Calculations on AlHf2NbO8 [I-4m2] with mBJ yield a calculated minimum direct band gap of 3.470 eV.
With DD-RSH-CAM, we obtain for zinc-blende BeS [F-43m] (-0.5% biaxial strain in the (111) plane) a calculated minimum direct band gap of 7.348 eV.
Measurements on LiTaO3 (R3c) find a smallest direct gap of 4.9 eV (298 K) and a Young's modulus of 200 GPa (approximate value). Measurements on LiTaO3 (trigonal, R3c) find a shear modulus of 92.02 GPa (298 K, Hill average of single-crystal elastic constants). Calculations on lithium tantalate [Pm-3m, cubic] with hybrid DFT (HSE06) yield a calculated minimum direct band gap of 4.659 eV, a shear modulus (VRH average) of 115.6 GPa, a VRH Young's modulus of 294.9 GPa, a stiffness matrix element C11 of 496.4 GPa, a stiffness matrix element C12 of 80.59 GPa and a stiffness matrix element C44 of 76.30 GPa.
With rVV10, we obtain for C36H30N4 [P-1] (at 2 GPa) a calculated minimum direct band gap of 0.737 eV.
Calculations on InAu2AsS4 [P1, triclinic] (2 GPa) with HISS yield a calculated minimum direct band gap of 1.815 eV.
Calculations on CdHg2S2Se [Cmc2_1, orthorhombic] (4.5 GPa) with GAM yield a calculated minimum direct band gap of 0.279 eV.
With GW (G0W0 from HSE06), we obtain for arsenic(III) fluoride [Cmcm, orthorhombic] a calculated minimum direct band gap of 7.560 eV.
With DFT (r2SCAN), we obtain for RbCuAg2Se2 [C2/m] a calculated minimum direct band gap of 2.086 eV.
Calculations on SiH3I [Cmc2_1, orthorhombic] (4 GPa) with PBE0 yield a calculated minimum direct band gap of 6.091 eV.
With hybrid DFT (HSE06), we obtain for NaLi2AcSb2 [P-3m1, trigonal] a calculated minimum direct band gap of 1.449 eV and a hole effective mass (harmonic mean over directions) of 0.262 m0.
Calculations on Cd3Hg2Zn3S8 [P3m1, trigonal] ((0001) in-plane biaxial strain of -3%) with optB88-vdW yield a calculated minimum direct band gap of 0.448 eV.
With hybrid DFT (HSE06), we obtain for RbYIn2Br6 [R3, rhombohedral] a calculated minimum direct band gap of 4.240 eV and a hole effective mass (harmonic mean over directions) of 1.332 m0.